Computed values

At the HSE06 hybrid DFT level, Ca₂GeSe₄ (P2₁/m) shows a volume of the unit cell of 369.9 Å³, a number of formula units Z of 2 and a volume per atom of 26.42 Å³.

At the r2SCAN+rVV10 level, Zn₆Pt₂Pd₄Sr₃ (I4/mmm) shows a unit cell volume (Z = 2) of 580.2 Å³.

According to r2SCAN meta-GGA, TiWZr₂Si₄ (Pm) has a cell volume of 127.4 Å³ and a number of atoms in the cell of 8.

According to r2SCAN+rVV10, SnNiLaN (P4/nmm) has a cell volume V (8 atoms) of 143.7 Å³.

According to MACE-MPA-0 (machine-learned potential), Zn₂Ba₂Se₃S (Pm) has a cell volume of 287.3 Å³, a number of atoms in the cell of 8 and a volume per atom of 35.91 Å³.

At the r2SCAN meta-GGA level, In₂NAs (R3m) shows a cell volume (hexagonal axes) of 258.0 Å³, a number of atoms in the cell of 12 and a volume per atom of 21.50 Å³.

At the r2SCAN+D3(BJ) level, HfZrN₂ (Pmma) shows a unit-cell volume of 93.71 Å³, a number of formula units Z of 2 and a volume per atom of 11.71 Å³.

According to GGA-PBEsol, TaAlO₄ (P4̄m2) has a unit-cell volume of 58.48 Å³, a number of formula units Z of 1 and a volume per atom of 9.747 Å³.

At the r2SCAN+SOC level, CuPdSr₂ (R3m) shows a unit cell volume (hexagonal axes) of 387.3 Å³ and a number of atoms in the cell of 12.

According to rVV10, CO₂-III has a volume of the conventional unit cell of 167.8 Å³ and a number of atoms in the cell of 12.

According to HSE06 hybrid DFT, Ga₂AgCuV₄ (Pm) has a volume of the unit cell (8 atoms) of 111.6 Å³.

According to r2SCAN meta-GGA, Au₂K₇O₃I₃ (Amm2) has a conventional cell volume of 827.7 Å³, a number of formula units Z of 2 and a volume per atom of 27.59 Å³.